Calculated properties

When interstitial O in Lu2Sn2O7 [Fd-3m] (in the growth that favours it most) is calculated with r2SCAN with HSE06 band edges (remark: further charges may be stable), the ΔEf(q = 0) with the Fermi energy at the VBM is 2.90 eV, the ΔEf(q = -1) with the Fermi energy at the VBM is 5.41 eV and the ΔEf(q = -2) with the Fermi energy at the VBM is 6.39 eV.
We ran r2SCAN with HSE06 band edges on Mg on Sc's site in YSc2N3 [P-3m1] (in the growth that favours it most) and found that its ΔEf(q = 0) with the Fermi energy at the VBM is 1.44 eV and its ΔEf(q = -1) with the Fermi energy at the VBM is 1.44 eV.
When Hg on Cu's site in CuHg2GaS4 [I-4] (in the growth that favours it most) is calculated with r2SCAN with HSE06 band edges, the ΔEf(q = +1) with the Fermi energy at the VBM is -0.53 eV and the ΔEf(q = 0) with the Fermi energy at the VBM is 0.45 eV.
We ran r2SCAN with HSE06 band edges on P on In's site in luzonite-type InGa3P4 [P-43m] (in the growth that favours it most) and found that its ΔEf(q = +2) with the Fermi energy at the VBM is -0.43 eV, its ΔEf(q = +1) with the Fermi energy at the VBM is 0.70 eV, its ΔEf(q = 0) with the Fermi energy at the VBM is 1.96 eV, its ΔEf(q = -1) with the Fermi energy at the VBM is 3.85 eV and its ΔEf(q = -2) with the Fermi energy at the VBM is 6.11 eV.
We ran r2SCAN with HSE06 band edges on Al incorporated on the Si sublattice in BeSiP2 [I-42d, tetragonal] (in the growth that favours it most) and found that its ΔEf(q = 0) with the Fermi energy at the VBM is 1.24 eV and its ΔEf(q = -1) with the Fermi energy at the VBM is 1.33 eV.
We ran r2SCAN with HSE06 band edges on a Te vacancy in Li8N2Te [I41md, tetragonal] (in the growth that favours it most) and found that its ΔEf(q = +2) with the Fermi energy at the VBM is -2.00 eV, its ΔEf(q = +1) with the Fermi energy at the VBM is -1.05 eV, its ΔEf(q = 0) with the Fermi energy at the VBM is 0.57 eV and its ΔEf(q = -1) with the Fermi energy at the VBM is 3.27 eV.
We ran r2SCAN+rVV10 with HSE06 band edges on an O vacancy in Li2HPO3·H2O [P21/c, monoclinic] (site 4e at 0.11 0.51 0.9, in equilibrium with the phases into which the crystal would decompose) (remark: further charges may be stable) and found that its ΔEf(q = +2) with the Fermi energy at the VBM is -3.27 eV, its ΔEf(q = +1) with the Fermi energy at the VBM is -0.53 eV, its ΔEf(q = 0) with the Fermi energy at the VBM is 2.02 eV, its ΔEf(q = -1) with the Fermi energy at the VBM is 8.51 eV and its ΔEf(q = -2) with the Fermi energy at the VBM is 13.54 eV.
When Mn incorporated on the Mo sublattice in orthorhombic Al2Mo3O12 (site 8d at 0.15 0.1 0.38, in the growth that favours it most) is calculated with r2SCAN with HSE06 band edges, the ΔEf(q = 0) with the Fermi energy at the VBM is 2.80 eV, the ΔEf(q = -1) with the Fermi energy at the VBM is 5.80 eV and the ΔEf(q = -2) with the Fermi energy at the VBM is 11.04 eV.
We ran r2SCAN with HSE06 band edges on an Er vacancy in Er2Ge2O7 [P41212, tetragonal] (in the growth that favours it most) and found that its ΔEf(q = +1) with the Fermi energy at the VBM is 5.19 eV, its ΔEf(q = -1) with the Fermi energy at the VBM is 8.16 eV, its ΔEf(q = -2) with the Fermi energy at the VBM is 10.08 eV and its ΔEf(q = -3) with the Fermi energy at the VBM is 12.97 eV.
We ran r2SCAN with HSE06 band edges on an interstitial H atom in Ag2InBS4 [I-4, tetragonal] (in the growth that favours it most) and found that its ΔEf(q = +1) with the Fermi energy at the VBM is 0.38 eV and its ΔEf(q = -1) with the Fermi energy at the VBM is 3.10 eV.
When Mg on Al's site in ZnAlSbTe [R3m] (in the growth that favours it most) is calculated with r2SCAN+rVV10 with HSE06 band edges, the ΔEf(q = 0) with the Fermi energy at the VBM is 1.40 eV and the ΔEf(q = -1) with the Fermi energy at the VBM is 1.46 eV.
When interstitial S in Zn4SeS3 [R3m, rhombohedral] (in the growth that favours it most) is calculated with r2SCAN with HSE06 band edges, the ΔEf(q = +2) with the Fermi energy at the VBM is 2.53 eV, the ΔEf(q = +1) with the Fermi energy at the VBM is 2.30 eV, the ΔEf(q = 0) with the Fermi energy at the VBM is 2.49 eV and the ΔEf(q = -2) with the Fermi energy at the VBM is 7.91 eV.
We ran r2SCAN with HSE06 band edges on a Hf vacancy in MgHf2O5 [Cmcm, orthorhombic] (in the growth that favours it most) and found that its ΔEf(q = +4) with the Fermi energy at the VBM is 4.96 eV, its ΔEf(q = +2) with the Fermi energy at the VBM is 4.78 eV, its ΔEf(q = +1) with the Fermi energy at the VBM is 5.66 eV, its ΔEf(q = 0) with the Fermi energy at the VBM is 6.94 eV, its ΔEf(q = -1) with the Fermi energy at the VBM is 8.48 eV and its ΔEf(q = -3) with the Fermi energy at the VBM is 13.15 eV.
We ran r2SCAN with HSE06 band edges on Si incorporated on the P sublattice in marcasite-type RuP2 (in the growth that favours it most) (remark: further charges may be stable) and found that its ΔEf(q = -1) with the Fermi energy at the VBM is 1.52 eV.
We ran r2SCAN with HSE06 band edges on F on O's site in SrO3 [Aea2] (site 8b at 0.12 0.14 0.62, in equilibrium with the phases into which the crystal would decompose) (remark: further charges may be stable; Its formation energy is below zero at every Fermi level, so either the crystal takes up this defect in bulk, or a competing phase that would limit it isn't listed) and found that its ΔEf(q = 0) with the Fermi energy at the VBM is -0.38 eV and its ΔEf(q = -1) with the Fermi energy at the VBM is 1.34 eV.
When O incorporated on the C sublattice in B4C [Cm, monoclinic] (site 2a at 0.57 0 0.92, in the growth that favours it most) is calculated with r2SCAN with HSE06 band edges (remark: further charges may be stable), the ΔEf(q = +1) with the Fermi energy at the VBM is 2.54 eV, the ΔEf(q = 0) with the Fermi energy at the VBM is 2.70 eV, the ΔEf(q = -1) with the Fermi energy at the VBM is 6.65 eV and the ΔEf(q = -2) with the Fermi energy at the VBM is 10.54 eV.
When Al incorporated on the Mg sublattice in niningerite (MgS) (in the growth that favours it most) is calculated with r2SCAN with HSE06 band edges (remark: further charges may be stable), the ΔEf(q = +1) with the Fermi energy at the VBM is -1.84 eV and the ΔEf(q = -1) with the Fermi energy at the VBM is 5.34 eV.
We ran r2SCAN+rVV10 with HSE06 band edges on an Au-on-Y antisite in Y3Au3Bi4 [I-43d, cubic] (in the growth that favours it most) (remark: further charges may be stable) and found that its ΔEf(q = 0) with the Fermi energy at the VBM is 2.39 eV, its ΔEf(q = -1) with the Fermi energy at the VBM is 2.40 eV, its ΔEf(q = -2) with the Fermi energy at the VBM is 2.43 eV and its ΔEf(q = -3) with the Fermi energy at the VBM is 4.07 eV.
When interstitial H in Y4Ti3GeO14 [R-3m] (in the growth that favours it most) is calculated with r2SCAN with HSE06 band edges, the ΔEf(q = +1) with the Fermi energy at the VBM is -1.76 eV and the ΔEf(q = -1) with the Fermi energy at the VBM is 5.25 eV.
When a N-on-Ga antisite in Ga3AlN4 [Cm, monoclinic] (site 2a at 0 0 0, in the growth that favours it most) is calculated with r2SCAN with HSE06 band edges, the ΔEf(q = +2) with the Fermi energy at the VBM is 6.28 eV, the ΔEf(q = +1) with the Fermi energy at the VBM is 6.89 eV, the ΔEf(q = 0) with the Fermi energy at the VBM is 8.82 eV, the ΔEf(q = -1) with the Fermi energy at the VBM is 11.31 eV and the ΔEf(q = -2) with the Fermi energy at the VBM is 15.18 eV.
When interstitial Tl in TlTaS3 [Pnma] (in the growth that favours it most) is calculated with r2SCAN with HSE06 band edges, the ΔEf(q = +1) with the Fermi energy at the VBM is 0.67 eV.
When Sb incorporated on the Te sublattice in YAlTeO6 [P-31c, trigonal] (in the growth that favours it most) is calculated with r2SCAN with HSE06 band edges (remark: further charges may be stable), the ΔEf(q = +1) with the Fermi energy at the VBM is 2.63 eV, the ΔEf(q = 0) with the Fermi energy at the VBM is 1.73 eV and the ΔEf(q = -1) with the Fermi energy at the VBM is 3.30 eV.
We ran r2SCAN with HSE06 band edges on F on S's site in MgZn3S4 [P-43m] (in the growth that favours it most) and found that its ΔEf(q = +1) with the Fermi energy at the VBM is -0.30 eV and its ΔEf(q = -1) with the Fermi energy at the VBM is 5.26 eV.
When a Sb vacancy in Zn2Si2SbAs3 [C2, monoclinic] (in the growth that favours it most) is calculated with r2SCAN with HSE06 band edges (remark: further charges may be stable), the ΔEf(q = +1) with the Fermi energy at the VBM is 2.52 eV, the ΔEf(q = 0) with the Fermi energy at the VBM is 2.32 eV and the ΔEf(q = -1) with the Fermi energy at the VBM is 2.70 eV.
We ran r2SCAN with HSE06 band edges on Zr on Sc's site in double perovskite Ba2ScTaO6 [Fm-3m] (in the growth that favours it most) (remark: further charges may be stable) and found that its ΔEf(q = +1) with the Fermi energy at the VBM is -4.24 eV and its ΔEf(q = 0) with the Fermi energy at the VBM is 0.41 eV.
When vanadium incorporated on the Ta sublattice in Ta2O3(TeO3)2 [P21/c, monoclinic] (site 4e at 0.37 0.0 0.6, in the growth that favours it most) is calculated with r2SCAN with HSE06 band edges, the ΔEf(q = -1) with the Fermi energy at the VBM is 3.56 eV and the ΔEf(q = -2) with the Fermi energy at the VBM is 6.90 eV.
We ran r2SCAN with HSE06 band edges on an Ag-on-Ba antisite in BaAgSeF [P4/nmm, tetragonal] (in the growth that favours it most) and found that its ΔEf(q = 0) with the Fermi energy at the VBM is 1.77 eV, its ΔEf(q = -1) with the Fermi energy at the VBM is 1.84 eV and its ΔEf(q = -2) with the Fermi energy at the VBM is 4.61 eV.
When an O vacancy in Sc(TeO3)F [Pnna, orthorhombic] (site 8e at 0.06 0.55 0.59, in the growth that favours it most) is calculated with r2SCAN with HSE06 band edges, the ΔEf(q = +2) with the Fermi energy at the VBM is -1.98 eV, the ΔEf(q = +1) with the Fermi energy at the VBM is 0.36 eV, the ΔEf(q = 0) with the Fermi energy at the VBM is 2.46 eV, the ΔEf(q = -1) with the Fermi energy at the VBM is 5.98 eV and the ΔEf(q = -2) with the Fermi energy at the VBM is 8.96 eV.
We ran r2SCAN+rVV10 with HSE06 band edges on a Li vacancy in LiTlHPO3 [C2, monoclinic] (in equilibrium with the phases into which the crystal would decompose) (remark: further charges may be stable) and found that its ΔEf(q = 0) with the Fermi energy at the VBM is 2.09 eV, its ΔEf(q = -1) with the Fermi energy at the VBM is 3.53 eV and its ΔEf(q = -2) with the Fermi energy at the VBM is 8.42 eV.
When C incorporated on the P sublattice in ZnSiAsP [Cc, monoclinic] (in the growth that favours it most) is calculated with r2SCAN with HSE06 band edges, the ΔEf(q = 0) with the Fermi energy at the VBM is 2.40 eV and the ΔEf(q = -1) with the Fermi energy at the VBM is 2.43 eV.
We ran r2SCAN+rVV10 with HSE06 band edges on a Ca-on-Zn antisite in BaCaZnP2 [Cmc21, orthorhombic] (in the growth that favours it most) and found that its ΔEf(q = 0) with the Fermi energy at the VBM is 0.82 eV.
When Re incorporated on the Mo sublattice in WMoS4 [P-3m1, trigonal] (in the growth that favours it most) is calculated with r2SCAN+rVV10 with HSE06 band edges, the ΔEf(q = +1) with the Fermi energy at the VBM is 0.12 eV, the ΔEf(q = 0) with the Fermi energy at the VBM is 1.01 eV and the ΔEf(q = -1) with the Fermi energy at the VBM is 2.35 eV.